Calculated properties

AgBiP2Se6 in R-3, rhombohedral was studied in r²SCAN+rVV10, where its centroid of the Ag-projected phonon DOS equals 49 cm-1, its centroid of the Bi-projected phonon DOS equals 73 cm-1, its centroid of the P-projected phonon DOS equals 365 cm-1 and its centroid of the Se-projected phonon DOS equals 132 cm-1.
intermetallic NbPt3 in Pmmn, orthorhombic was studied in r2SCAN, where its centroid of the Nb-projected phonon DOS equals 175 cm-1 and its centroid of the Pt-projected phonon DOS equals 118 cm-1.
PrBS3 in Pna2_1, orthorhombic was studied in r2SCAN, where its centroid of the Pr-projected phonon DOS equals 104 cm-1, its centroid of the B-projected phonon DOS equals 629 cm-1 and its centroid of the S-projected phonon DOS equals 250 cm-1.
Within r²SCAN+U, Zn2Mn3O8 in C2/m is found to have a centroid of the Zn-projected phonon DOS of 176 cm-1, a centroid of the Mn-projected phonon DOS of 348 cm-1 and a centroid of the O-projected phonon DOS of 483 cm-1.
Within r²SCAN+rVV10, ordered Cd0.75Zn0.25Te in P-43m, cubic is found to have a centroid of the Cd-projected phonon DOS of 96 cm-1, a centroid of the Zn-projected phonon DOS of 131 cm-1 and a centroid of the Te-projected phonon DOS of 110 cm-1.
Within r²SCAN+rVV10, lanthanum iodide (LaI3) in Cmcm, orthorhombic is found to have a centroid of the La-projected phonon DOS of 100 cm-1 and a centroid of the I-projected phonon DOS of 81 cm-1.
Within r2SCAN, SrMgSn in Pnma is found to have a centroid of the Sr-projected phonon DOS of 100 cm-1, a centroid of the Mg-projected phonon DOS of 195 cm-1 and a centroid of the Sn-projected phonon DOS of 98 cm-1.
Within r2SCAN, ordered Mg0.75Zn0.25O in P-43m, cubic is found to have a centroid of the Mg-projected phonon DOS of 363 cm-1, a centroid of the Zn-projected phonon DOS of 185 cm-1 and a centroid of the O-projected phonon DOS of 452 cm-1.
Within r²SCAN+U, vanadium oxide (V3O7) in C2/c, monoclinic is found to have a centroid of the V-projected phonon DOS of 360 cm-1 and a centroid of the O-projected phonon DOS of 447 cm-1.
Zn2SiO4-II was studied in r2SCAN, where its centroid of the Zn-projected phonon DOS equals 188 cm-1, its centroid of the Si-projected phonon DOS equals 580 cm-1 and its centroid of the O-projected phonon DOS equals 505 cm-1.
HfGeSe in P4/nmm was studied in r2SCAN, where its centroid of the Hf-projected phonon DOS equals 122 cm-1, its centroid of the Ge-projected phonon DOS equals 183 cm-1 and its centroid of the Se-projected phonon DOS equals 169 cm-1.
Ca2SF2 in P-3m1, trigonal was studied in r2SCAN, where its centroid of the Ca-projected phonon DOS equals 207 cm-1, its centroid of the S-projected phonon DOS equals 234 cm-1 and its centroid of the F-projected phonon DOS equals 248 cm-1.
η-Mn3N2 was studied in r2SCAN, where its centroid of the Mn-projected phonon DOS equals 213 cm-1 and its centroid of the N-projected phonon DOS equals 459 cm-1.
Within r2SCAN, Zn2SnSiP4 in I-4, tetragonal is found to have a centroid of the Zn-projected phonon DOS of 151 cm-1, a centroid of the Sn-projected phonon DOS of 142 cm-1, a centroid of the Si-projected phonon DOS of 351 cm-1 and a centroid of the P-projected phonon DOS of 307 cm-1.
Within r2SCAN, scandium tungsten oxide (Sc6WO12) in R-3, rhombohedral is found to have a centroid of the Sc-projected phonon DOS of 275 cm-1, a centroid of the W-projected phonon DOS of 185 cm-1 and a centroid of the O-projected phonon DOS of 444 cm-1.
Within r²SCAN+rVV10, barium copper indium selenide (BaCuInSe3) in Cmcm, orthorhombic is found to have a centroid of the Ba-projected phonon DOS of 81 cm-1, a centroid of the Cu-projected phonon DOS of 110 cm-1, a centroid of the In-projected phonon DOS of 102 cm-1 and a centroid of the Se-projected phonon DOS of 127 cm-1.
Ti3P-type Nb3Si in P42/n was studied in r2SCAN, where its centroid of the Nb-projected phonon DOS equals 175 cm-1 and its centroid of the Si-projected phonon DOS equals 351 cm-1.
intermetallic Co2Al5 in P6_3/mmc, hexagonal was studied in r2SCAN, where its centroid of the Co-projected phonon DOS equals 215 cm-1 and its centroid of the Al-projected phonon DOS equals 289 cm-1.
K4Mo2O6S2·3H2O in C2/c, monoclinic was studied in r2SCAN, where its centroid of the K-projected phonon DOS equals 115 cm-1, its centroid of the Mo-projected phonon DOS equals 270 cm-1, its centroid of the O-projected phonon DOS equals 387 cm-1, its centroid of the H-projected phonon DOS equals 1665 cm-1 and its centroid of the S-projected phonon DOS equals 213 cm-1.
CoMnSeO6 in C2/c, monoclinic was studied in r²SCAN+U, where its mean phonon frequency equals 439 cm-1, its Debye temperature from the mean lattice vibrational frequency equals 842 K, its zero-point vibrational energy (ZPVE) equals 81.6 meV/atom and its c_v at 298 K equals 0.534 J/(g K).
Within r²SCAN+rVV10, Ba3Se2S in P-3m1, trigonal is found to have a centroid of the Ba-projected phonon DOS of 88 cm-1, a centroid of the Se-projected phonon DOS of 111 cm-1 and a centroid of the S-projected phonon DOS of 171 cm-1.
lanthanum nickel fluoride (LaNiF5) in C2/c, monoclinic was studied in r²SCAN+U, where its centroid of the La-projected phonon DOS equals 144 cm-1, its centroid of the Ni-projected phonon DOS equals 236 cm-1 and its centroid of the F-projected phonon DOS equals 258 cm-1.
YRh3B2 in P6/mmm was studied in r2SCAN, where its centroid of the Y-projected phonon DOS equals 131 cm-1, its centroid of the Rh-projected phonon DOS equals 163 cm-1 and its centroid of the B-projected phonon DOS equals 431 cm-1.
Within r²SCAN+U, BaCr2(P2O7)2 in P-1, triclinic is found to have a centroid of the Ba-projected phonon DOS of 90 cm-1, a centroid of the Cr-projected phonon DOS of 324 cm-1, a centroid of the P-projected phonon DOS of 647 cm-1 and a centroid of the O-projected phonon DOS of 534 cm-1.